Calculated properties

At the DFT (r2SCAN) level, Al1 Ru3 Ta2 (#123) shows a B0 of 250 GPa.
At the DFT (r2SCAN) level, Ba1 Ga1 In4 Mg2 (#166) shows a hyperbolic spectral bandwidth Δ(ħω) of 0.00 eV and an absorptive part ε2 of the interband dielectric function averaged from 800 to 2500 nm of 56.
At the DFT (r2SCAN) level, LaCu2Si (R-3m) (remark: without LO-TO splitting) shows a highest optical phonon frequency at Γ of 330 cm^-1.
According to r2SCAN+rVV10, Tl3AsS4 fangite (remark: without LO-TO splitting) has a highest optical phonon frequency at Γ of 410 cm^-1.
At the DFT (r2SCAN) level, Ga4 Ni5 V1 (#123) shows a hyperbolic spectral bandwidth Δ(ħω) of 0.00 eV and an absorptive part ε2 of the interband dielectric function averaged from 800 to 2500 nm of 27.
According to r2SCAN+rVV10, the (101) surface of Pa2Os (I4/mcm) has an electron work function of 3.52 eV.
According to DFT (r2SCAN), B1 Ni1 Ta4 (#124) has a real part of the dielectric constant at a wavelength of 633 nm of -1.1 and an imaginary part of the dielectric constant at a wavelength of 633 nm of 23.
At the DFT (r2SCAN) level, Mn12 Sc2 Si7 (#174) shows a density of states at the Fermi level of 0.36 per eV per atom.
At the DFT (r2SCAN) level, Pd7InS2 (I4/mmm) shows an imaginary part of the interband dielectric function at 0.5 eV of 48, an imaginary part of the interband dielectric function at 0.75 eV of 46, an imaginary part of the interband dielectric function at 1 eV of 44, an imaginary part of the interband dielectric function at 1.25 eV of 37, an imaginary part of the interband dielectric function at 1.5 eV of 31 and an imaginary part of the interband dielectric function at 2 eV of 17.
At the DFT (r2SCAN) level, HfCoBN (P4/nmm) shows a modulus of the cobalt nuclear quadrupole coupling e²Qq/h of 54.0 MHz, a highest ν_NQR(Co) of 11.6 MHz, a zz component of the B electric-field-gradient tensor in its principal axis system of -0.33 ×10²¹ V/m², an EFG asymmetry parameter η at the B site of 0.00, a modulus of the boron nuclear quadrupole coupling e²Qq/h of 0.319 MHz and a highest ν_NQR(B) of 0.160 MHz.
According to HSE06 with spin–orbit coupling, ullmannite-type BiIrSe has an undoped electrical conductivity over relaxation time at 600 K of 0.00071 ×10¹⁸ per Ω m s and an undoped electrical conductivity over relaxation time at 900 K of 0.034 ×10¹⁸ per Ω m s.
According to hybrid DFT (HSE06), F19 O3 Pb3 V4 (#9) has a calculated band gap of 3.38 eV.